Fr2RbFeF6 (space group Fm-3m) by r2SCAN+U -> energy above the hull (EAH) 0.0 meV/atom, mass density 5.77 g/cm3, formation enthalpy with spin-orbit coupling -2.921 eV/atom
Na2MnSnI6 (space group R3) by r2SCAN+U+rVV10 -> energy above the hull (EAH) 46 meV/atom, mass density 4.48 g/cm3, formation enthalpy with spin-orbit coupling -0.937 eV/atom
KAgHfCl6 (space group P-31c) by r2SCAN+rVV10 -> energy above the hull (EAH) 31 meV/atom, atomisation energy per atom 3.96 eV/atom, mass density 3.48 g/cm3, formation enthalpy with spin-orbit coupling -1.887 eV/atom
Rb2NaCrOF5 (space group Fmm2) by r2SCAN+U -> energy above the hull (EAH) 74 meV/atom, mass density 4.03 g/cm3
ScAuGe (space group F-43m) by r2SCAN meta-GGA -> energy above the hull (EAH) 11 meV/atom, atomisation energy per atom 4.55 eV/atom, mass density 8.62 g/cm3, formation enthalpy with spin-orbit coupling -0.808 eV/atom
C14H30N2O14 (space group P-1) by r2SCAN+rVV10 -> energy above the hull (EAH) 148 meV/atom, atomisation energy per atom 4.42 eV/atom, mass density 1.59 g/cm3
Bi4(Te2O10)(IO3)2Cl2 (space group Cc) by r2SCAN meta-GGA -> energy above the hull (EAH) 0.0 meV/atom, atomisation energy per atom 3.46 eV/atom, mass density 6.45 g/cm3, formation enthalpy with spin-orbit coupling -0.903 eV/atom
C10H15Cl2N3Zn (space group P-1) by r2SCAN+rVV10 -> energy above the hull (EAH) 159 meV/atom, atomisation energy per atom 4.45 eV/atom, mass density 1.70 g/cm3
Na3Sm3HfS8 (space group R-3m) by r2SCAN meta-GGA (remark: 4f levels left out) -> energy above the hull (EAH) 9 meV/atom, mass density 4.31 g/cm3, formation enthalpy with spin-orbit coupling -2.041 eV/atom
ordered W0.5Mo0.5F3 (space group R-3) by r2SCAN+U -> energy above the hull (EAH) 0.0 meV/atom, mass density 5.75 g/cm3
CaLu2S4 (space group Pnma) by r2SCAN meta-GGA -> energy above the hull (EAH) 0.0 meV/atom, atomisation energy per atom 5.60 eV/atom, mass density 5.45 g/cm3; vs measured: density = 5.41 g/cm³ (orthorhombic)
C12H9I2N3Pb (space group Cc) by r2SCAN+rVV10 -> energy above the hull (EAH) 147 meV/atom, atomisation energy per atom 5.06 eV/atom, mass density 3.09 g/cm3, formation enthalpy with spin-orbit coupling -0.085 eV/atom
A-site-ordered perovskite EuCu3Fe4O12 by r2SCAN+U -> energy above the hull (EAH) 32 meV/atom, mass density 6.24 g/cm3
C13H10N2O4 (space group Pc) by r2SCAN+rVV10 -> energy above the hull (EAH) 314 meV/atom, atomisation energy per atom 5.17 eV/atom, mass density 1.59 g/cm3
Na2SnSe3 (space group C2/m) by r2SCAN+rVV10 -> energy above the hull (EAH) 0.0 meV/atom, atomisation energy per atom 3.26 eV/atom, mass density 4.62 g/cm3, formation enthalpy with spin-orbit coupling -0.946 eV/atom; vs measured: Na2SnSe3 (monoclinic): density = 3.92 g/cm³ (experimental density)
KAg2NpCl8 (space group P-1) by r2SCAN+U -> energy above the hull (EAH) 38 meV/atom, mass density 3.62 g/cm3